[PBEsol] Y5Sc3As2P6 (space group R-3m): volume of the unit cell (hexagonal axes, Z = 3) = 1007 Å³
[HSE12s] Y2ScHf3Ir6 (space group Immm, orthorhombic): unit cell volume = 429.1 Å³, number of atoms in the cell = 24, volume per atom = 17.88 Å³
[r2SCAN] α-WO3 (space group P4/nmm, tetragonal): unit cell volume = 111.5 Å³, number of atoms in the cell = 8
[r2SCAN] AgCu2Ge (space group Pm, monoclinic): unit cell volume (8 atoms) = 113.8 Å³
[r2SCAN] CuMg7In8F40 (space group P-1, triclinic): volume of the unit cell (56 atoms) = 733.0 Å³
[HISS] Hf2SnN (space group R-3m, rhombohedral): unit-cell volume (hexagonal axes, 12 atoms) = 200.1 Å³
[PBEsol] Ba2Pt4AsP (space group F222, orthorhombic): unit cell volume (32 atoms) = 846.8 Å³, volume per atom = 26.46 Å³
[r2SCAN] VMn3 (space group Pm-3m): unit cell volume = 44.65 Å³, number of formula units Z = 1
[vdW-DF3-opt2] Re2C (space group P63/mmc, hexagonal): cell volume = 69.36 Å³, number of formula units Z = 2
[revPBE+D3] LuIr2 (space group Fd-3m, cubic): conventional cell volume = 408.7 Å³, number of formula units Z = 8
[PBEsol] Sr2GaVO6 (space group Fm-3m, cubic): unit-cell volume (Z = 4) = 453.5 Å³
[r²SCAN+U] Li2MnO3 (space group Fddd, orthorhombic): unit cell volume (96 atoms) = 786.2 Å³
[r2SCAN] TiMo2 (space group P4/nmm): cell volume V = 95.72 Å³, number of atoms in the cell = 6, volume per atom = 15.95 Å³
[r²SCAN+rVV10] Cu2ZnGaSi2P3S3 (space group P2, monoclinic): cell volume (Z = 4) = 873.1 Å³, volume per atom = 18.19 Å³
[r2SCAN] LiCoCrF6 (space group P42nm): unit cell volume = 193.9 Å³, number of formula units Z = 2
[PBEsol] CeRhPb (space group P-62m): volume of the unit cell = 197.4 Å³, number of atoms in the cell = 9
[r²SCAN+rVV10] Ba2ZrTiO6 (space group Amm2, orthorhombic): unit cell volume = 278.6 Å³, number of formula units Z = 2
[rev-vdW-DF2] GaF3 (space group R-3c, rhombohedral): cell volume (hexagonal axes) = 280.1 Å³, number of atoms in the cell = 24
[r²SCAN+D4] LuSeI (space group Pmmn, orthorhombic): cell volume (6 atoms) = 205.4 Å³
[LDA] Cd7Sn (space group P4/mmm, tetragonal): volume of the conventional unit cell = 165.0 Å³, number of formula units Z = 1
[r2SCAN] Co5NiS8 (space group F-43m): cell volume V = 798.1 Å³, number of formula units Z = 4
[r2SCAN] SrCaPd (space group R3m, rhombohedral): unit-cell volume (hexagonal axes, Z = 3) = 317.7 Å³, volume per atom = 35.30 Å³
[TM] wurtzite BP: unit cell volume (4 atoms) = 45.87 Å³
[r2SCAN] Ba2Ta6Nb9O32 (space group R-3, rhombohedral): conventional cell volume (hexagonal axes, Z = 3) = 1879 Å³, volume per atom = 12.78 Å³